First-principles data

Formula, Space group, Functional, Constant-pressure heat capacity at room temperature from a machine-learning potential [J/(mol K)], observed
Cu2S, Fm-3m, "a learned potential, quasi-harmonic to first order, at constant pressure, on a structure that the potential relaxed and DFT didn't", 76.5, Cu2S (α): heat capacity 76.1 J/(mol K) (298 K)
sodium palladium thallium sulfide NaPd₃TlS₂, "R3̄m, #166", "PET-OMAD, quasi-harmonic to first order, at constant pressure (on a structure that the potential relaxed and DFT didn't)", 166.6, -
filled skutterudite BaRu₄Sb₁₂, -, "a learned potential, quasi-harmonic to first order, at constant pressure, on a structure that the potential relaxed and DFT didn't", 411, -
Ge₁₁Mg₂O₃₀Pb₆, "P3, #143", "a learned potential, quasi-harmonic to first order, at constant pressure, on a structure that the potential relaxed and DFT didn't", 882, -